We ran r2SCAN+rVV10 on C21H15ClO (space group Cc, no. 9) and found that its Cl 3p PDOS per atom integrated over occupied states is 5.1 and its normalized first moment of the occupied Cl 3p projected density of states about the VBM is -3.35 eV.

We ran r²SCAN on Sr2LaRh4Sn3 (space group P-4m2, no. 115) and found that its Sn 5s PDOS per atom integrated over occupied states is 1.4, its Sn 5s-band center vs. EF (occupied states) is -7.81 eV, its Sn 5p PDOS per atom integrated over occupied states is 2.9 and its Sn 5p-band center vs. EF (occupied states) is -2.85 eV.

When Sr3Pd2In9 (space group Immm) is calculated with r²SCAN, the Pd 4d PDOS per atom integrated over occupied states is 9.4, the Pd 4d-band center vs. EF (occupied states) is -2.81 eV, the In 5s PDOS per atom integrated over occupied states is 1.1, the In 5s-band center vs. EF (occupied states) is -5.77 eV, the In 5p PDOS per atom integrated over occupied states is 2.3 and the In 5p-band center vs. EF (occupied states) is -2.65 eV.

When HfZr3Sn2C2 (space group P3m1) is calculated with r²SCAN, the Hf 5d PDOS per atom integrated over occupied states is 3.0, the Zr 4d PDOS per atom integrated over occupied states is 3.0, the Zr 4d-band center vs. EF (occupied states) is -2.84 eV, the Sn 5s PDOS per atom integrated over occupied states is 1.4, the Sn 5s-band center vs. EF (occupied states) is -7.71 eV and the Sn 5p PDOS per atom integrated over occupied states is 2.8.

When CaPu4O12 (space group C2/m, no. 12) is calculated with r2SCAN+U, the Pu 6d PDOS per atom integrated over occupied states is 1.5, the normalized first moment of the occupied Pu 6d projected density of states about the VBM is -3.85 eV, the Pu 5f PDOS per atom integrated over occupied states is 4.8, the normalized first moment of the occupied Pu 5f projected density of states about the VBM is -2.04 eV, the O 2p PDOS per atom integrated over occupied states is 4.5 and the normalized first moment of the occupied O 2p projected density of states about the VBM is -3.01 eV.

We ran r2SCAN+rVV10 on CoPdSe4 (space group P2/m, no. 10) and found that its Co 3d PDOS per atom integrated over occupied states is 7.7, its Co 3d-band center vs. EF (occupied states) is -1.75 eV, its Pd 4d PDOS per atom integrated over occupied states is 8.7, its Pd 4d-band center vs. EF (occupied states) is -3.77 eV, its Se 4p PDOS per atom integrated over occupied states is 4.3 and its Se 4p-band center vs. EF (occupied states) is -3.44 eV.

When Mn2Ga (space group Pnma, no. 62) is calculated with r²SCAN, the Mn 3d PDOS per atom integrated over occupied states is 5.6, the Mn 3d-band center vs. EF (occupied states) is -2.86 eV, the Ga 4s PDOS per atom integrated over occupied states is 1.3, the Ga 4s-band center vs. EF (occupied states) is -7.06 eV, the Ga 4p PDOS per atom integrated over occupied states is 2.8 and the Ga 4p-band center vs. EF (occupied states) is -3.31 eV.

When BaMgAu2 (space group R-3m, no. 166) is calculated with r²SCAN, the Ba 5p PDOS per atom integrated over occupied states is 6.0, the Ba 5p-band center vs. EF (occupied states) is -14.13 eV, the Au 5d PDOS per atom integrated over occupied states is 9.8 and the Au 5d-band center vs. EF (occupied states) is -4.82 eV.

We ran r2SCAN+rVV10 on YSbSe3 (space group P2_1/m, no. 11) and found that its Y 4d PDOS per atom integrated over occupied states is 1.8, its Sb 5s PDOS per atom integrated over occupied states is 1.9, its normalized first moment of the occupied Sb 5s projected density of states about the VBM is -8.39 eV, its Sb 5p PDOS per atom integrated over occupied states is 2.4, its Se 4p PDOS per atom integrated over occupied states is 4.6 and its normalized first moment of the occupied Se 4p projected density of states about the VBM is -2.53 eV.

We ran r2SCAN+rVV10 on La2GaP (space group Cmcm) and found that its La 5d PDOS per atom integrated over occupied states is 2.0, its La 4f PDOS per atom integrated over occupied states is 0.1, its La 4f-band center vs. EF (occupied states) is -1.62 eV, its Ga 4s PDOS per atom integrated over occupied states is 1.1, its Ga 4s-band center vs. EF (occupied states) is -5.74 eV and its Ga 4p PDOS per atom integrated over occupied states is 2.3.

When Ba2AuZn3Ga4 (space group P-4m2) is calculated with r²SCAN, the Ga 4s PDOS per atom integrated over occupied states is 1.6, the Ga 4s-band center vs. EF (occupied states) is -5.96 eV, the Ga 4p PDOS per atom integrated over occupied states is 2.8 and the Ga 4p-band center vs. EF (occupied states) is -2.34 eV.

When KSi2P3 (space group C2/c, no. 15) is calculated with r²SCAN, the K 3p PDOS per atom integrated over occupied states is 6.0, the normalized first moment of the occupied K 3p projected density of states about the VBM is -13.94 eV, the Si 3p PDOS per atom integrated over occupied states is 2.5, the P 3p PDOS per atom integrated over occupied states is 3.9 and the normalized first moment of the occupied P 3p projected density of states about the VBM is -2.67 eV.

When Ti4IrGa (space group C2/m, no. 12) is calculated with r²SCAN, the Ti 3d PDOS per atom integrated over occupied states is 2.9, the Ti 3d-band center vs. EF (occupied states) is -1.61 eV, the Ir 5d PDOS per atom integrated over occupied states is 7.9, the Ir 5d-band center vs. EF (occupied states) is -3.65 eV, the Ga 4s PDOS per atom integrated over occupied states is 1.2 and the Ga 4s-band center vs. EF (occupied states) is -7.03 eV.

We ran r²SCAN on Ti2SbS (space group R3m) and found that its S 3p PDOS per atom integrated over occupied states is 4.5 and its S 3p-band center vs. EF (occupied states) is -6.37 eV.

We ran r²SCAN on Zr5Sn3Si (space group P6_3/mcm, no. 193) and found that its Si 3p PDOS per atom integrated over occupied states is 2.8 and its Si 3p-band center vs. EF (occupied states) is -3.02 eV.

When LaPt3Ga2 (space group P6/mmm, no. 191) is calculated with r²SCAN, the La 5d PDOS per atom integrated over occupied states is 2.0, the La 5d-band center vs. EF (occupied states) is -3.27 eV, the La 4f PDOS per atom integrated over occupied states is 0.2, the La 4f-band center vs. EF (occupied states) is -2.42 eV, the Pt 5d PDOS per atom integrated over occupied states is 8.9 and the Pt 5d-band center vs. EF (occupied states) is -3.94 eV.